Computed values

Formula  Symmetry  Method  Remark  Magnetic moment [μB per formula unit]
Ce7Ni3  P63mc  revPBE  -  1.77
GeTe2  P-3m1  vdW-DF3-opt2  -  0.00
Sc6Pd7Al16  Fm-3m  r²SCAN  the magnetic order is undecided  3.38
Fr3Mn2Br7  I4/mmm  r2SCAN+U+rVV10  -  0.00
ZrVO4  Pc  PBEsol  another spin order may be lower  1.00
LaN  F-43m  HSE06  -  0.00
Cu2Ga2GeSiS8  C2  HSE06  -  0.00
K2NaBi  P63/mmc  r2SCAN+rVV10  -  0.00